DFT results

1. TiRuO4 [Cmmm]: PBE unit cell volume (12 atoms) 129.7 Å³, volume per atom 10.81 Å³
2. TcCCl7 [Amm2]: r2SCAN+rVV10 unit-cell volume (18 atoms) 512.3 Å³
3. silicon dioxide [Fddd]: rigid-ion Morse (force field) cell volume 661.9 Å³, number of atoms in the cell 48
4. Co4ZnIn3 [P4/mmm]: HSE06 unit cell volume (Z = 1) 110.6 Å³, volume per atom 13.83 Å³